NaLuS2 (R-3m) was studied in PBEsol+D3, where its unit cell volume (hexagonal axes, 12 atoms) equals 247.5 Å³.
Ca2AlNO2 (Cmc2_1) was studied in r²SCAN, where its cell volume V (Z = 4) equals 350.7 Å³.
ScSbSe2 (C2/m) was studied in r2SCAN+rVV10, where its unit cell volume equals 872.0 Å³ and its number of formula units Z equals 8.
Within GGA-PBE, LuNi (Pnma) is found to have a cell volume (Z = 4) of 151.1 Å³ and a volume per atom of 18.89 Å³.